Computed values

formula; space group; case; theory; remark; result
AgReCl₆; R3̄, No. 148; -; DFT-r2SCAN; -; D(EF) 0.47 per eV per atom
RaY2Si2O7F2; P-1; -; DFT-r2SCAN; -; mean atomic volume 14 Å3/atom
orthorhombic germanium disulfide; Fdd2, No. 43; -; r2SCAN and r2SCAN+rVV10; signs depend on the cell's orientation; "clamped-ion electro-optic coefficient r51 -2.52 pm/V; clamped-ion electro-optic coefficient r13 -2.19 pm/V; clamped-ion electro-optic coefficient r33 -1.62 pm/V; clamped-ion electro-optic coefficient r42 1.38 pm/V; clamped-ion electro-optic coefficient r23 1.15 pm/V"
Ba₆Sn₂Ge; P6̄2m, No. 189; -; DFT-r2SCAN; -; "αs (opaque sample) 54 %; light transmittance τv of a 10 nm layer 32 %; hyperbolic spectral bandwidth Δ(ħω) 0.00 eV; average interband ε₂ between 800 and 2500 nm 12"
Ba3PdSn2O9; P-3m1; -; DFT-r2SCAN; -; "vibrational free energy F_vib at T = 50 K 52 meV atom⁻¹; vibrational free energy F_vib at T = 100 K 50 meV atom⁻¹; vibrational free energy F_vib at T = 200 K 37 meV atom⁻¹; vibrational free energy F_vib at T = 298 K 16 meV atom⁻¹; vibrational free energy F_vib at T = 600 K -88 meV atom⁻¹; vibrational free energy F_vib at T = 1000 K -284 meV atom⁻¹"
Hg4S3Te; Amm2; -; SevenNet-l3i5+D3(BJ) (machine-learned potential); -; ΔEf -0.2 eV per atom
Y2RhSi3; P63/mmc; (10-10) surface, ending in half a plane of Y over Y; DFT-r2SCAN; -; directionally averaged tensile surface stress 0.8 N/m
TlBa₂SbO₆; Fm3̄m, No. 225; -; DFT-r2SCAN; -; ΔEf -2.1 eV per atom
Mg₂ZnNiO₄; Cmmm, No. 65; -; MACE-MPA-0 (machine-learned potential); not the ground state; mean atomic volume 10 Å3/atom
HfTi₂Ni₂Pd₂As₄; Pm, No. 6; -; DFT-r2SCAN; -; maximum ρλ over the transport axes 161 ×10⁻¹⁶ Ω m²
H₆O₂ICl; R3m, No. 160; -3% biaxial strain parallel to (0001), zero out-of-plane strain; HSE12s; -; calculated band gap 5.7 eV
Cu₅Au₂Ge; I4/mmm, No. 139; -; DFT-r2SCAN; -; "Cu–Cu nearest-neighbor distance 2.50 Å; nearest-neighbour bond length d(Cu–Ge) 2.50 Å; nearest-neighbour bond length d(Cu–Au) 2.67 Å"
LuRhGe; Pnma; -; DFT-r2SCAN; -; "real part ε1 of the complex permittivity for 633 nm light 5.1; imaginary part of the relative permittivity at 633 nm 13"
RbAmTe₄; P4/nbm, No. 125; -; r2SCAN+rVV10; -; "Rb-site Vzz -2.18 ×10²¹ V/m²; Rb-site field-gradient asymmetry parameter 0.00; magnitude of the Rb quadrupole coupling constant 7.03 MHz; highest nuclear quadrupole resonance frequency of rubidium 3.52 MHz; Te-site Vzz 65.8 ×10²¹ V/m²; Te-site field-gradient asymmetry parameter 0.49"
Mn₂Fe₃Al₄; C2/m, No. 12; -; DFT-r2SCAN; -; "crystal density 5.52 g cm⁻³; formation energy with respect to competing phases 80 meV atom⁻¹; cohesive energy 4.07 eV per atom; density of states at the Fermi level 0.49 per eV per atom"
Cd2Ge2As3P; C2; -; HSE06 + spin-orbit coupling; -; "undoped Seebeck coefficient at 600 K in the density-of-states scattering model -701 μV/K; undoped Seebeck coefficient at 900 K in the density-of-states scattering model -464 μV/K"
K4P2S6·4H2O; P21/c; -; DFT-r2SCAN; -; "Fröhlich coupling constant α for electrons 3.45; electron-polaron binding energy Eb 98 meV; electron polaron effective mass 1.7 m0; Frohlich coupling strength for holes 8.18; average LO phonon energy 27 meV"
LiMg₂OsH₇; P6₃/mmc, No. 194; -; DFT-r2SCAN; -; "nearest-neighbour bond length d(Os–H) 1.69 Å; nearest-neighbour bond length d(Mg–H) 1.85 Å; nearest-neighbour bond length d(Li–H) 2.12 Å"
Te₃SeO₈; C2, No. 5; at 2 GPa; MN15-L; -; calculated band gap 3.6 eV
chalcopyrite AgAlTe₂ (110) deposited on chalcopyrite AgGaTe₂ (110); -; -; r2SCAN+rVV10 with dielectric-dependent hybrid r2SCAN band edges; not checked against measurements; "valence band offset (AgAlTe₂ relative to AgGaTe₂) -0.35 eV; conduction band offset (AgAlTe₂ relative to AgGaTe₂) 0.78 eV"
BaAg₂GeSe₄; I222, No. 23; p-type conduction; HSE06 + spin-orbit coupling; -; "S (300 K, doping 1e+18 cm⁻³) 366 μV/K; S (300 K, doping 1e+19 cm⁻³) 179 μV/K; S (300 K, doping 1e+20 cm⁻³) 53 μV/K"
In₇GaP₂As₆; Pmm2, No. 25; (001) biaxial strain, ε = -1%; GAM; -; mean atomic volume 29 Å3/atom
ordered Zr₀.₂₅Ti₀.₇₅N; I4/mmm, No. 139; -; DFT-PBEsol; -; electrical resistivity at 300 K 18 micro-ohm cm
trigonal GeO₂ (101̄0)/hexagonal ScAl₃C₃ (0001); -; -; r2SCAN+rVV10; -; minimum interfacial distance 1.92 Å
Sc₄In₂O₉; P3̄c1, No. 165; Zr_Sc, 4d (1/3, 2/3, z) with z = 0.02, growth limit where the defect's ΔHf is lowest; r2SCAN with HSE06 band edges; -; defect formation energy with EF halfway between the VBM and CBM -0.46 eV
CoNi5; P4/mmm; (100) surface, ending in 3 Ni over CoNi2 and, on the other side, ending in CoNi2 over 3 Ni; DFT-r2SCAN; -; "avg. surface energy γs 2.53 J m-2; average tensile surface stress (τ11 + τ22)/2 1.8 N/m"
Am₂Zr₇O₁₆; R3̄, No. 148; -; DFT-r2SCAN; -; "O 2p orbital occupancy per atom 4.9; occupied O 2p band centre relative to the VBM -6.12 eV"
Ag2HgSnTeS3; P1; -; HSEsol; -; mean atomic volume 26 Å3/atom
Rb₂B₁₀O₁₄(OH)₄·H₂O; P1̄, No. 2; -; r2SCAN + spin-orbit coupling; -; "VB spin splitting 0.00 meV; valence-band spin-splitting strength αv 0.00 eV Å; conduction-band spin splitting Δc 0.00 meV; spin-splitting parameter α of the conduction band 0.00 eV Å"
La2NiIn; P4/mmm; -; DFT-r2SCAN; metallic, and in good metals electrons carry most of the heat; "B/G ratio 3.40; compressional wave velocity 3.28 km/s; transverse elastic wave velocity vt 1.51 km/s; vm 1.70 km/s; TD 170 K; glass limit of κ_lat 0.40 W m⁻¹ K⁻¹"
ScAsS₃; R3c, No. 161; -; TASK; -; conduction-band effective mass 1.59 m0
K₂LiAlH₆; R3̄m, No. 166; V_K, Wyckoff 6c, x = 0, y = 0, z = 0.29, at equilibrium with the competing phases the host would decompose into; r2SCAN with HSE06 band edges; further charges may be stable; "formation energy E_f of the defect with charge 0 for a Fermi level at the top of the valence band 3.28 eV; formation energy E_f of the defect with charge -1 for a Fermi level at the top of the valence band 3.89 eV"